HfNbP3O12 (space group R3c) by DFT (r2SCAN) => magnitude of CQ(Nb) 3.58 MHz, highest nuclear quadrupole resonance frequency of niobium 0.596 MHz, EFG Vzz (P) -2.22 ×10²¹ V/m², ηQ(P) 0.43
CS2 (space group Pnma) by r2SCAN+D3(BJ) => cell volume per atom 26 Å^3/atom